Calculations on tetragonal LaPt2Al2 in No. 139 with r2SCAN yield a conventional cell volume (10 atoms) of 196.9 Å³ and a volume per atom of 19.69 Å³. With rev-vdW-DF2, we obtain for SrPt3In2 in P6/mmm a conventional cell volume of 127.7 Å³ and a number of formula units Z of 1. Calculations on HfZr2S6 in P-31m with HSE06+D3 yield a conventional cell volume of 207.7 Å³ and a number of atoms in the cell of 9. With HSE06, we obtain for rhombohedral AuBiS2 in No. 166 a conventional cell volume (hexagonal axes, Z = 3) of 344.7 Å³. With PBE, we obtain for tetragonal BaSnZrNbO6 in No. 99 a conventional cell volume (Z = 1) of 143.6 Å³. With CHGNet 0.3.0+D3(BJ) (machine-learned potential), we obtain for beta-lithium beryllium silicate a conventional cell volume of 140.1 Å³, a number of formula units Z of 2 and a volume per atom of 8.753 Å³. With r²SCAN+D4, we obtain for (HClO)(BrClO) in P21 a conventional cell volume of 271.3 Å³ and a number of formula units Z of 2. With PBEsol, we obtain for Ta in Im-3m a conventional cell volume (2 atoms) of 35.42 Å³. With r²SCAN+rVV10, we obtain for trigonal NiTiB6N6F6 in No. 147 a conventional cell volume of 813.6 Å³ and a number of atoms in the cell of 80. With MACE-MPA-0 (machine-learned potential), we obtain for monoclinic CaSeS in No. 9 a conventional cell volume (Z = 4) of 297.1 Å³ and a volume per atom of 24.76 Å³. With PBEsol, we obtain for rutile TiO2 in P42/mnm a conventional cell volume of 62.11 Å³ and a number of formula units Z of 2. Calculations on tetragonal SrAgTeBr in No. 129 with r2SCAN yield a conventional cell volume (Z = 2) of 229.5 Å³. With HSE06, we obtain for tetragonal MgAl2Se4 in No. 82 a conventional cell volume (Z = 2) of 359.1 Å³. Calculations on SrSe2 in Pnma with MACE-MPA-0 (machine-learned potential) (remark: doubtful) yield a conventional cell volume (Z = 4) of 361.5 Å³ and a volume per atom of 30.13 Å³. Calculations on tetragonal BaAu2GaAl in No. 129 with MACE-MPA-0 (machine-learned potential) yield a conventional cell volume (10 atoms) of 235.4 Å³. With r²SCAN+D3(BJ)-ATM, we obtain for orthorhombic Y3Zn2Al3 in No. 63 a conventional cell volume of 680.7 Å³, a number of atoms in the cell of 32 and a volume per atom of 21.27 Å³. With r²SCAN+D3(BJ), we obtain for cubic lutetium oxide a conventional cell volume (Z = 16) of 1103 Å³ and a volume per atom of 13.79 Å³. With r2SCAN, we obtain for hexagonal ScNi3Si2 in No. 191 a conventional cell volume of 77.16 Å³ and a number of formula units Z of 1. With PBE0, we obtain for triclinic NbBr5 (niobium pentabromide) in No. 2 a conventional cell volume of 481.3 Å³, a number of formula units Z of 2 and a volume per atom of 40.11 Å³. Calculations on cubic Rb2AuTlF6 in No. 225 with PBEsol yield a conventional cell volume (40 atoms) of 745.0 Å³. Calculations on Y2Te3 in Immm with r2SCAN yield a conventional cell volume (10 atoms) of 319.6 Å³. Calculations on Mg8SeSTe6 in Pm with HSE06 yield a conventional cell volume of 498.6 Å³ and a number of atoms in the cell of 16. With r2SCAN, we obtain for NaScTe2 in R-3m a conventional cell volume (hexagonal axes, 12 atoms) of 347.6 Å³. Calculations on cubic Rb2MnFeC6N6 in No. 225 with r2SCAN yield a conventional cell volume (Z = 4) of 998.7 Å³ and a volume per atom of 15.60 Å³. With PBEsol, we obtain for monoclinic ordered Ge0.25Sn0.75O2 in No. 10 a conventional cell volume of 137.3 Å³, a number of atoms in the cell of 12 and a volume per atom of 11.44 Å³. Calculations on tetragonal Ba2Pt4GaSb3 in No. 115 with r2SCAN yield a conventional cell volume (10 atoms) of 234.9 Å³. Calculations on orthorhombic Ba2ZrTiO6 in No. 25 with rigid-ion Morse (force field) (remark: doubtful) yield a conventional cell volume of 138.5 Å³ and a number of formula units Z of 1. With rev-vdW-DF2, we obtain for rhombohedral SbTe5 in No. 166 a conventional cell volume (hexagonal axes) of 576.4 Å³, a number of atoms in the cell of 18 and a volume per atom of 32.02 Å³. With MACE-MPA-0 (machine-learned potential), we obtain for rhombohedral Al4NP2As in No. 160 a conventional cell volume (hexagonal axes, Z = 3) of 448.1 Å³ and a volume per atom of 18.67 Å³. With r²SCAN+rVV10, we obtain for monoclinic Ra3PI2 in No. 12 a conventional cell volume (Z = 4) of 1049 Å³. Calculations on YVSe4 in I41/a with revTPSS yield a conventional cell volume (Z = 4) of 598.7 Å³. Calculations on orthorhombic SnGeSi2O8 in No. 35 with HSE06 yield a conventional cell volume of 219.1 Å³ and a number of formula units Z of 2.